Within hybrid DFT (HSE06), SrNiAgGa (R3m) is found to have a softest optical mode frequency at q = 0 (negative if unstable) of 75.29 cm^-1.